Computed values

We ran r²SCAN with HSE06 band edges on a Si-on-Sb substitution (SiSb) in Ba3SrSb2O9 in P-1, No. 2 (site 2i at 0.36 0.69 0.16) and found that its (0/−) defect level above the top of the valence band is 1.98 eV and its (0/−) defect level below the bottom of the conduction band is 3.14 eV.

We ran HSE06 on Ca2AuMg in P4/mmm, No. 123 and found that its lowest ω_opt(Γ) (< 0 if imaginary) is 30.46 1/cm.

When Cs2AgCu2F7 in I4/mmm, No. 139 is calculated with HSE06, the calculated smallest direct gap is 3.94 eV.

When Ni5SiS2 in I4/mmm, No. 139 is calculated with r²SCAN+rVV10, the colour parameter L* is 82, the a* value is 1, the colour coordinate b* is 2 and the CIELAB chroma C* is 2.

When Mg4HfAu5 in P4/mmm, No. 123 is calculated with r2SCAN, the d ln M/d ln V is -0.92 and the inverse volume compressibility is 98.8 GPa.

We ran PBEsol+DMFT on V5Se2 in I4/mmm and found that its long-time d-shell moment in the paramagnet (maximum over sites) is 0.283 μB, its maximum short-time (τ = 0) d-shell moment is 1.905 μB and its quasi-particle mass in units of the bare band mass is 1.310.

When Ca2AuO2Cl in R-3m, No. 166 (on the lattice of Ca2AuO2Br) is calculated with HSEsol, the calculated band gap E_g is 4.11 eV.

When Sc6C3N2 in R-3m, No. 166 is calculated with MACE-MPA-0 (machine-learned potential), the compression modulus is 105 GPa.

When Cd3Zn2S3Te2 in I-4m2 is calculated with PET-OMAD-S (machine-learned potential), the E_f is -0.53 eV per atom.

We ran r2SCAN on SrRh2InSn in P4/nmm, No. 129 and found that its maximum ρλ over the transport axes is 24.7 ×10⁻¹⁶ Ω m².

When Fe2PoBr8 in C2/m, No. 12 is calculated with r²SCAN+U+rVV10, the hull distance is 100 meV per atom, the density ρ is 4.55 g/cm^3 and the heat of formation with spin-orbit effects included is -0.553 eV per atom.

When Hf3Fe4In in R-3m, No. 166 is calculated with r2SCAN, the near-Fermi-level density of states (DOS, window half-width ≈ 0.2 eV) is 0.856 states/eV per atom.

We ran r2SCAN on RbPbIO6 in P6322 (remark: without LO-TO splitting) and found that its maximum zone-center phonon frequency (no LO-TO splitting) is 674 1/cm.

When the (001) surface of La4V5Si4O22 in C2/m, No. 12 (top layer half a layer of O, then 2 O and 4 V) is calculated with r2SCAN, the E_vac − E_F is 4.23 eV.

We ran HSE06 on Na4In3GaS8 in R-3m, No. 166 and found that its calculated band gap E_g is 2.37 eV.

We ran r2SCAN on Ba4PdAg3 in Pmm2, No. 25 and found that its Ba 5d partial density of states at the Fermi level per eV per Ba atom is 0.92, its Pd 4d partial density of states at the Fermi level per eV per Pd atom is 0.11 and its Ag 4d partial density of states at the Fermi level per eV per Ag atom is 0.026.

When a Ce-on-Lu substitution (CeLu) in lutetia (Lu2O3) in Ia-3, No. 206 (site 8a at 0 0 0) is calculated with r²SCAN with HSE06 band edges, the PL band width W(300 K) for hole capture by the 0 state is 0.64 eV.

We ran r2SCAN on Mn2ZrS4 in P4122, No. 91 and found that its EFG V_zz (Zr) is 0.64 ×10²¹ V/m², its η_Q(Zr) is 0.95, its Zr NQCC (absolute value) is 2.73 MHz and its max. NQR freq. (Zr) is 0.728 MHz.

When the (210) surface of TiV2In in Fm-3m, No. 225 is calculated with r2SCAN (remark: perhaps lowered by a distortion), the E_surf is 1.92 J m-2.

We ran HSE06 + SOC on p-type transport in Sr3Al3Ge2SbO14 in P321, No. 150 (remark: The holes are so heavy that they may hop rather than move in bands, which the calculation assumes) and found that its thermopower at 900 K for a doping level of 1e+18 cm⁻³ is 842 μV/K, its thermopower at 900 K for a doping level of 1e+19 cm⁻³ is 644 μV/K, its thermopower at 900 K for a doping level of 1e+20 cm⁻³ is 446 μV/K and its thermopower at 900 K for a doping level of 1e+21 cm⁻³ is 247 μV/K.

When ScIn2Cl5 in C2/c, No. 15 is calculated with r²SCAN+rVV10, the calculated band gap E_g is 2.30 eV.

We ran HSE06 on a C-on-Al substitution adjacent to a Ca-on-Al substitution (CAl–CaAl) in corundum (aluminum oxide) (remark: another spin is within 0.1 eV) and found that its total spin moment for q = +3 is 3 μB.

We ran r²SCAN + SOC on Fr2NaAcCl6 in Fm-3m and found that its valence-band spin-splitting energy is 0.00 meV, its valence-band spin-splitting coefficient α is 0.00 eV Å, its energy separation of the spin-split conduction bands is 0.00 meV and its CB spin-splitting coefficient α is 0.00 eV Å.

When the (010) surface of Ca2VO4 in Pbam, No. 55 (top layer CaO, then O, from the bulk band edges) is calculated with r²SCAN+U, the E_vac − E_CBM is 1.77 eV.

When Rb2GaB5O10·4H2O in C2221, No. 20 is calculated with r2SCAN, the EFG V_zz (Rb) is 3.22 ×10²¹ V/m², the η_Q(Rb) is 0.76, the Rb NQCC (absolute value) is 10.4 MHz, the max. NQR freq. (Rb) is 5.68 MHz, the EFG V_zz (Ga) is 2.16 ×10²¹ V/m² and the η_Q(Ga) is 0.91.

When LaInPo2 in Amm2, No. 38 is calculated with r²SCAN+rVV10, the indium 5p occupation number per atom is 1.6, the occupied In 5p band center relative to the valence band maximum is -3.81 eV, the polonium 6p occupation number per atom is 4.3 and the occupied Po 6p band center relative to the valence band maximum is -2.83 eV.

We ran r2SCAN on MgV2B6 in P6/mmm, No. 191 and found that its density ρ is 4.23 g/cm^3, its formation energy ΔE_cp relative to the most competing phases is 27 meV per atom, its crystal binding energy relative to isolated atoms is 5.91 eV per atom and its DOS(E_F) is 0.36 per eV per atom.

When the (110) surface of brannerite-type copper metavanadate in C2/m, No. 12 (top layer O, then O and V) is calculated with r2SCAN, the local magnetic moment of the topmost Cu atoms is 0.64 μB.

When POCl2F in P21/c, No. 14 is calculated with r²SCAN+rVV10, the hull distance is 11 meV per atom, the crystal binding energy relative to isolated atoms is 3.71 eV per atom and the density ρ is 2.20 g/cm^3.

When the (10-11) surface of Tl6TeO6 in R-3, No. 148 (top layer Tl, then TlO, from the bulk band edges) is calculated with HSE06, the E_vac − E_CBM is 2.60 eV.

We ran PBEsol on In4AlP4Sb in R3m and found that its lowest ω_opt(Γ) (< 0 if imaginary) is 35.28 1/cm.

We ran r2SCAN on SrCaLa2Sb2Te2 in I4/mmm, No. 139 and found that its atomic volume is 35.3 Å³ per atom.